First-principles data

In₂TeO₆ (space group P321), neutral Vac_In, indium-rich environment, lattice site 3f at (x, y, z) = (0.71, 0, 0.5) / r2SCAN / defect formation energy without geometry optimisation 11.09 eV / change in total magnetization 1 μB
Ir₆Ba₄O₁₉ (space group I23), neutral Vac_Ir, iridium chemical potential at its upper limit / r2SCAN / defect formation energy without geometry optimisation 7.35 eV / change in total magnetization 4.4 μB
AsS₂ (space group P2₁), neutral Vac_S, 2a position, fractional coordinates 0.36, 0.79, 0.69, sulfur-rich environment / r²SCAN+rVV10 / defect formation energy without geometry optimisation 1.51 eV / change in total magnetization 0.0 μB
IrSn4 (space group P3121), neutral Ir vacancy, Ir-rich / r2SCAN / defect formation energy without geometry optimisation 2.67 eV / change in total magnetization 0.0 μB
Tb2S3 (space group Pnma), neutral Tb vacancy, site 4c at 0.01 0.25 0.19, Tb-rich / r2SCAN / defect formation energy without geometry optimisation 9.35 eV
AlGa₃P₄ (space group P4̄3m), neutral Vac_Al, aluminum chemical potential at its upper limit / r2SCAN / defect formation energy without geometry optimisation 5.51 eV
Ir₄Cu₃CaO₁₂ (space group Im3̄), neutral Vac_Cu, copper chemical potential at its upper limit / r2SCAN / defect formation energy without geometry optimisation 2.43 eV / change in total magnetization 2.8 μB
BaZn5 (space group Cmcm), neutral Ba vacancy, Ba-rich / r2SCAN / defect formation energy without geometry optimisation 2.79 eV